r²SCAN predicts that CaZnNF in P4/nmm has a unit cell volume of 101.5 Å³ and a number of formula units Z of 2.

PET-OMAD-S (machine-learned potential) gives orthorhombic TiVMo2N2 in Imm2 a unit cell volume of 135.4 Å³ and a number of atoms in the cell of 12.

r²SCAN predicts that CsCl-type LiPd in Pm-3m has a unit cell volume of 25.92 Å³ and a number of formula units Z of 1.

r²SCAN predicts that rhombohedral CeIn7(BO3)8 in R-3 has a unit cell volume (hexagonal axes) of 1303 Å³, a number of formula units Z of 3 and a volume per atom of 10.86 Å³.